Simulation summary

crystal  space group  system  method  remark  result
C12H24Ca2N6NiO24  P-1  -  r2SCAN+U+rVV10 shifted to the HSE06 gap  -  refractive index n at 44° from [010] (λ = 589 nm) 1.52; index of refraction at 39° to the a-axis for a wavelength of 589 nm 1.74; n(589 nm) at 18° from c 1.78
CoLaGe  I41md  -  SevenNet-l3i5 (machine-learned potential)  -  shear modulus (VRH average) 14.91 GPa; modulus of elasticity (Hill average) 42.42 GPa; single-crystal elastic constant C11 109.7 GPa; single-crystal elastic constant C12 77.45 GPa; single-crystal elastic constant C13 86.80 GPa; single-crystal elastic constant C33 102.3 GPa
Pnma TiB(210) on Fm-3m HfN(100)  -  -  r2SCAN+rVV10  -  work of separation W_sep 3.86 J m-2; minimum atom–atom distance between film and substrate 2.25 Å; contact potential difference (CPD) 2.17 eV
MoWN2  P-6m2  1 + 1 superlattice  MS2  -  electronic DOS in a window of about ±0.4 eV centered on the Fermi energy 0.558 states/eV per atom
FeMnNbTi  F-43m  -  r²SCAN  -  rigidity modulus 107 GPa; E-modulus 276 GPa; Poisson's ratio (μ) 0.29; crystallographic density Dx 7.75 g/cc; bulk modulus of elasticity 218 GPa; universal anisotropy factor AU 0.57
Hg2Rh2B(010) surface  Cmcm  -  r²SCAN  -  work function 4.3 eV
Pt5ScSb  P4/mmm  -  PBEsol  -  formation energy -0.8 eV atom⁻¹
GaNi8Sb2  C2/m  -  r²SCAN  -  unscreened plasma energy of the conduction electrons 3.75 eV; lowest of the three principal unscreened plasma energies 3.45 eV; lowest volume plasmon energy Ep 17.36 eV; plasmonic quality factor −ε1/ε2 at 633 nm 0.35; solar absorptivity of the opaque material 39 %; visible light transmission (VLT) through a 10 nm film 29 %
Al3Ru2Mn  P-3m1  -  r²SCAN  -  crystallographic density Dx 6.98 g/cc; decomposition energy (negative if stable) -24 meV/atom; cohesive energy per atom 5.11 eV atom⁻¹; electronic density of states at the Fermi level N(EF) 0.18 per eV per atom
Y3LaSb2Se2  Pm  -0.5% (100) biaxial strain  HSE06  -  calculated band gap 0.0 eV
TiAl2Br8  Pnnm  -  r2SCAN+U+rVV10  -  phonon free energy at 50 K 27 meV/atom; phonon free energy at 100 K 20 meV/atom; phonon free energy at 200 K -6 meV/atom; phonon free energy at 298 K -43 meV/atom; phonon free energy at 600 K -200 meV/atom; phonon free energy at 1000 K -467 meV/atom
Ag12Ga3Sn  P4/mmm  -  r²SCAN  -  colour parameter L* 94; colour parameter a* -4; yellowness (b*) 21; chroma in the CIE L*a*b* colour space 22
AgPt5Fe4  P4/mmm  -  r²SCAN  -  net magnetization 1.5 μ_B/atom
Hf2Mg2BaO7  I4/mmm  conduction electrons  r2SCAN + SOC  -  thermopower at 600 K for a doping level of 1e+18 cm⁻³ -620 μV K⁻¹; thermopower at 600 K for a doping level of 1e+19 cm⁻³ -422 μV K⁻¹; thermopower at 600 K for a doping level of 1e+20 cm⁻³ -230 μV K⁻¹; thermopower at 600 K for a doping level of 1e+21 cm⁻³ -87 μV K⁻¹
LaYO3 (lanthanum yttriate)  Imma  -  mBJ  -  hole eff. mass (directional harmonic avg.) 1.481 m_e
ThCrB4  Pbam  -  r²SCAN  -  largest sphere-integrated spin magnetic moment 1.46 μ_B; average spin splitting within 1 eV below the valence band maximum 0.037 eV; average spin splitting in the lowest 1 eV of unoccupied states 0.037 eV; maximum current spin polarization 9 %; energy of the most stable non-altermagnetic spin configuration with respect to the most stable altermagnetic one 1.6 meV per magnetic atom
GaCuY2  P21/m  -  r²SCAN  -  net magnetization 0.0 μ_B/atom
amorphous As38Ge29Se33  -  -  r2SCAN with HSE06's shift  a learned potential made the glass  refractive index at 1550 nm 3.587
VF5 (vanadium(V) fluoride)  P-4  -  r2SCAN+rVV10  -  crystallographic density Dx 1.36 g/cc; decomposition energy (negative if stable) 33 meV/atom; cohesive energy per atom 4.48 eV atom⁻¹
4H-carborundum  -  C-on-Si antisite defect next to a H interstitial defect  r²SCAN  -  (+/0) thermodynamic transition level above the valence band edge 1.11 eV; (0/−) thermodynamic transition level above the valence band edge 2.23 eV
Ir4Ni  I4/m  -  r²SCAN  metallic, and in good metals electrons carry most of the heat  B/G 1.81; longitudinal elastic wave velocity (vl) 5.38 km/s; transverse sound velocity 3.03 km/s; vm 3.38 km/s; Debye temperature 421 K; glass limit of κ_lat 1.1 W m⁻¹ K⁻¹
HfSi2/ZnS(110)  -  -  r2SCAN with HSE06 band edges  this method failed a lab check: a barrier's change between two contacts on one III–V crystal; this method failed a lab check: a barrier's change between two nitrides or other such compounds on Si or Ge  Schottky barrier height for electrons 1.15 eV; Schottky barrier height for holes 2.21 eV
AmMn2Eu3O8  Amm2  -  r2SCAN+U  -  americium 6d occupation number per atom 1.1; Am 6d-band center vs. EF (occupied states) -4.32 eV; americium 5f occupation number per atom 6.4; Am 5f-band center vs. EF (occupied states) -0.65 eV; oxygen 2p occupation number per atom 4.9; O 2p-band center vs. EF (occupied states) -4.07 eV
Cu2SrO4  I41/a  Cu self-interstitial  HSE06  -  (2+/+) thermodynamic transition level above the valence band edge 1.42 eV; (2+/+) thermodynamic transition level below the conduction band edge 0.90 eV; (+/0) thermodynamic transition level above the valence band edge 1.45 eV; (+/0) thermodynamic transition level below the conduction band edge 0.86 eV; (0/−) thermodynamic transition level above the valence band edge 1.67 eV; (0/−) thermodynamic transition level below the conduction band edge 0.64 eV